Within r²SCAN+rVV10 and r²SCAN, AlBiBr$_{6}$ (P$\bar{1}$) is found to have a Fröhlich polaron constant α of conduction electrons of 3.88, a polaron binding energy E$_{pol}$ (electron) of 68 meV and an average energy of the polar longitudinal-optic modes of 17 meV.
K$_{2}$C$_{4}$O$_{2}$S$_{2}$·2H$_{2}$O (P2$_{1}$/c) was studied in r²SCAN+rVV10 and r²SCAN, where its Fröhlich polaron constant α of conduction electrons equals 2.91, its polaron binding energy E$_{pol}$ (electron) equals 106 meV, its Fröhlich coupling constant α for holes equals 3.02, its E$_{b}$ (hole polaron) equals 109 meV, its hole effective mass including the polaron correction equals 1.8 mₑ and its average energy of the polar longitudinal-optic modes equals 35 meV.